Calculated properties

Zn4Sn2SiGeN8 in Pm by DFT (LDA) (remark: doubtful: it includes the strain energy of another functional's geometry) -> energy of mixing from Zn2SnGeN4 and Zn2SnSiN4 in the Pmn21 structure 2.401 meV/atom